{"formula": "Bi6HfO16P2", "sg": "C2, No. 5", "case": "Hf-site Al", "xc": "DFT-HSE06", "(+/−) defect level above the top of the valence band [eV]": 0.68, "(+/−) defect level below the bottom of the conduction band [eV]": 3.44}
{"formula": "alpha-quartz SiO2", "sg": "P3221", "case": "F on O's site next to Mg on Si's site", "xc": "DFT-r2SCAN", "remark": "F_O–Mg_Si(-3) may not be converged; at or just beyond a band edge in HSE06", "(−/3−) defect level above the top of the valence band [eV]": 6.92}
{"formula": "CdMgP4Si2", "sg": "I-4, No. 82", "case": "Si vacancy, 2d position, fractional coordinates 0, 0.5, 0.75", "xc": "DFT-HSE06", "remark": "further charges may be stable", "(2+/+) defect level above the top of the valence band [eV]": 0.91, "(2+/+) defect level below the bottom of the conduction band [eV]": 1.21, "(+/0) defect level above the top of the valence band [eV]": 0.91, "(+/0) defect level below the bottom of the conduction band [eV]": 1.20, "(0/−) defect level above the top of the valence band [eV]": 2.10, "(0/−) defect level below the bottom of the conduction band [eV]": 0.01}
{"formula": "Ge2MgO5", "sg": "P-1, No. 2", "case": "native O interstitial", "xc": "r²SCAN with HSE06 band edges", "(2+/+) defect level above the top of the valence band [eV]": 0.73, "(2+/+) defect level below the bottom of the conduction band [eV]": 3.93, "(+/0) defect level above the top of the valence band [eV]": 1.08, "(+/0) defect level below the bottom of the conduction band [eV]": 3.58, "(0/−) defect level above the top of the valence band [eV]": 2.76, "(0/−) defect level below the bottom of the conduction band [eV]": 1.90}
{"formula": "monoclinic HfO2", "case": "Hf-site Mg complexed with O-site F", "xc": "DFT-r2SCAN", "remark": "the host may rearrange around F_O–Mg_Hf(+1)", "(+/−) defect level above the top of the valence band [eV]": 0.24}
{"formula": "red P2Zn", "case": "P vacancy, site multiplicity 8, Wyckoff letter b, coordinates 0.01, 0.02, 0.37", "xc": "DD-RSH-CAM", "(+/0) defect level above the top of the valence band [eV]": 1.12, "(+/0) defect level below the bottom of the conduction band [eV]": 1.03, "(0/−) defect level above the top of the valence band [eV]": 1.20, "(0/−) defect level below the bottom of the conduction band [eV]": 0.96}
{"formula": "BCu2GaS4", "sg": "I-4, No. 82", "case": "H in an interstitial position", "xc": "r²SCAN with HSE06 band edges", "(+/−) defect level above the top of the valence band [eV]": 1.16, "(+/−) defect level below the bottom of the conduction band [eV]": 1.92}
{"formula": "F3OV", "sg": "P21/c, No. 14", "case": "H in an interstitial position", "xc": "r²SCAN+rVV10 with HSE06 band edges", "(+/0) defect level above the top of the valence band [eV]": 3.62, "(+/0) defect level below the bottom of the conduction band [eV]": 1.78}
{"formula": "BaGaHSn", "sg": "P3m1, No. 156", "case": "Sn-site N", "xc": "r²SCAN with HSE06 band edges", "(+/0) defect level above the top of the valence band [eV]": 0.51, "(+/0) defect level below the bottom of the conduction band [eV]": 0.31, "(0/−) defect level above the top of the valence band [eV]": 0.53, "(0/−) defect level below the bottom of the conduction band [eV]": 0.29}
{"formula": "ordered SrSe0.2S0.8", "sg": "C2/m, No. 12", "case": "Sr-site Cr, atomic position 4i: 0.2, 0, 0.8", "xc": "DFT-HSE06", "(+/0) defect level above the top of the valence band [eV]": 1.25, "(+/0) defect level below the bottom of the conduction band [eV]": 2.04, "(0/−) defect level above the top of the valence band [eV]": 2.68, "(0/−) defect level below the bottom of the conduction band [eV]": 0.61}
{"formula": "GeHf3O8", "sg": "P-43m, No. 215", "case": "native Ge interstitial", "xc": "r²SCAN with HSE06 band edges", "(−/2−) defect level above the top of the valence band [eV]": 4.19, "(−/2−) defect level below the bottom of the conduction band [eV]": 1.91}
{"formula": "Ag2MgS4Si", "sg": "I-4, No. 82", "case": "S-site F", "xc": "DFT-HSE06", "(+/−) defect level above the top of the valence band [eV]": 2.17, "(+/−) defect level below the bottom of the conduction band [eV]": 0.76}
{"formula": "wurtzite AlN", "sg": "P63mc", "case": "C on N's site", "xc": "DFT-HSE06", "(3+/+) defect level above the top of the valence band [eV]": 0.17, "(3+/+) defect level below the bottom of the conduction band [eV]": 5.43, "(+/0) defect level above the top of the valence band [eV]": 0.69, "(+/0) defect level below the bottom of the conduction band [eV]": 4.91, "(0/−) defect level above the top of the valence band [eV]": 1.69, "(0/−) defect level below the bottom of the conduction band [eV]": 3.91}
{"formula": "ordered Hg0.5Zn0.5Se", "sg": "I-42d, No. 122", "case": "Se-site F", "xc": "r²SCAN+rVV10 with HSE06 band edges", "remark": "further charges may be stable", "(+/−) defect level above the top of the valence band [eV]": 0.91, "(+/−) defect level below the bottom of the conduction band [eV]": 0.09}
{"formula": "CuMg2GaS4", "sg": "I-42m", "case": "S vacancy", "xc": "r²SCAN with HSE06 band edges", "(2+/0) defect level above the top of the valence band [eV]": 0.86, "(2+/0) defect level below the bottom of the conduction band [eV]": 2.10, "(0/−) defect level above the top of the valence band [eV]": 2.92, "(0/−) defect level below the bottom of the conduction band [eV]": 0.04}
{"formula": "wolframite-type GaO4Ta", "case": "Ta-site vanadium", "xc": "DFT-HSE06", "remark": "further charges may be stable", "(−/2−) defect level above the top of the valence band [eV]": 3.51, "(−/2−) defect level below the bottom of the conduction band [eV]": 1.68, "(2−/3−) defect level above the top of the valence band [eV]": 5.13, "(2−/3−) defect level below the bottom of the conduction band [eV]": 0.05}